1. Eu2BiInO7 (space group Imma): r²SCAN effective density of states in the valence band at 300 K 1.7e+20 cm⁻³, separation of the two highest valence bands in the VBM spin channel 0.00 eV, splitting between the highest spin-up and highest spin-down valence states 0.09 eV
2. K3CePu2O9 (space group Cm): r²SCAN effective density of states in the valence band at 300 K 6.1e+20 cm⁻³, separation of the two highest valence bands in the VBM spin channel 0.22 eV, splitting between the highest spin-up and highest spin-down valence states 1.12 eV
3. Sr4MnF10 (space group I4/m): r²SCAN+U effective density of states in the valence band at 300 K 1.1e+21 cm⁻³, separation of the two highest valence bands in the VBM spin channel 0.00 eV, splitting between the highest spin-up and highest spin-down valence states 1.49 eV
4. KGdTe2O8 (space group Cmcm): r²SCAN effective density of states in the valence band at 300 K 8e+19 cm⁻³, separation of the two highest valence bands in the VBM spin channel 0.00 eV, splitting between the highest spin-up and highest spin-down valence states 0.04 eV
5. Tl3U2VS6 (space group C2/m): r²SCAN effective density of states in the valence band at 300 K 2.7e+19 cm⁻³, separation of the two highest valence bands in the VBM spin channel 0.28 eV, splitting between the highest spin-up and highest spin-down valence states 1.65 eV
6. RaRhF6 (space group R-3m): r²SCAN effective density of states in the valence band at 300 K 3.2e+20 cm⁻³, separation of the two highest valence bands in the VBM spin channel 0.02 eV, splitting between the highest spin-up and highest spin-down valence states 0.29 eV
7. C8H11FeO5 (space group P21/m): r²SCAN+rVV10 effective density of states in the valence band at 300 K 4.2e+20 cm⁻³, separation of the two highest valence bands in the VBM spin channel 0.27 eV
8. TiVO4 (space group C2): r²SCAN+U effective density of states in the valence band at 300 K 4.3e+19 cm⁻³, separation of the two highest valence bands in the VBM spin channel 0.02 eV, splitting between the highest spin-up and highest spin-down valence states 1.56 eV
9. CaCr4(PO4)4 (space group P1): r²SCAN+U effective density of states in the valence band at 300 K 4.1e+20 cm⁻³, separation of the two highest valence bands in the VBM spin channel 0.31 eV, splitting between the highest spin-up and highest spin-down valence states 0.05 eV
10. Ti2FePdBi2 (space group I-42d): r²SCAN effective density of states in the valence band at 300 K 9.9e+19 cm⁻³, separation of the two highest valence bands in the VBM spin channel 0.00 eV, splitting between the highest spin-up and highest spin-down valence states 0.06 eV
11. La5V2O12 (space group C2): r²SCAN+U effective density of states in the valence band at 300 K 2.8e+20 cm⁻³, separation of the two highest valence bands in the VBM spin channel 1.19 eV, splitting between the highest spin-up and highest spin-down valence states 1.26 eV
12. TlVPS5 (space group C2/m): r²SCAN effective density of states in the valence band at 300 K 7e+19 cm⁻³, separation of the two highest valence bands in the VBM spin channel 0.58 eV, splitting between the highest spin-up and highest spin-down valence states 0.72 eV